crystal, space group, method, Eg (r2SCAN+SOC) [eV]
TlAu2GaS4, I-4, r2SCAN with spin-orbit coupling, 0.05